Q: What does PBEsol+DMFT give for SrAu3Ni2 in P6/mmm?
A: The largest screened d-shell local moment in the paramagnetic phase is 0.328 μ_B, the instantaneous d-shell moment (maximum over sites) is 0.975 μ_B and the quasiparticle mass enhancement factor m*/m_b is 2.134.

Q: What does r²SCAN+U+rVV10 give for V2OF7 in Cm?
A: The mass per unit volume is 2.95 g/cm3.

Q: What does DFT (r2SCAN) give for Zn2Ga5Al2 in P-1?
A: The stiffness coefficient c11 is 84.4 GPa, the stiffness coefficient c12 is 72.5 GPa, the stiffness coefficient c13 is 56.1 GPa, the stiffness coefficient c22 is 84.0 GPa, the stiffness coefficient c23 is 40.8 GPa and the stiffness coefficient c33 is 87.3 GPa.

Q: What does DFT (r2SCAN) give for MgCo4B4 in Cmme?
A: The net spin moment is 0.0 μB/atom.

Q: What does DFT (r2SCAN) give for BaAuZnGe2 in I-4m2?
A: The stiffness coefficient c11 is 109 GPa, the stiffness coefficient c13 is 49.7 GPa, the stiffness coefficient c33 is 103 GPa and the stiffness coefficient c66 is 28.5 GPa.

Q: What does DFT (r2SCAN) give for Pd12Sn3Bi in P4/mmm?
A: The R at λ = 450 nm is 65 %, the R at λ = 550 nm is 66 %, the R at λ = 633 nm is 67 % and the R at λ = 650 nm is 67 %.

Q: What does MACE-MPA-0 (machine-learned potential) give for Ge6Se5 in C2/m?
A: The Voigt–Reuss–Hill shear modulus is 13.74 GPa, the aggregate Young's modulus Y (VRH) is 31.96 GPa, the polycrystalline Poisson's ratio ν (Hill average) is 0.163, the isotropic aggregate V_P is 2.574 km s⁻¹, the transverse elastic wave velocity in the polycrystal is 1.633 km s⁻¹ and the θ_D from elastic constants is 184.5 K.

Q: What does HSEsol give for a neutral vacant scandium site (4-fold site) in Sc2InN in Cmcm (32-atom cell)?
A: The DOS near E_F (about ±0.4 eV) is 0.386 states/eV per atom.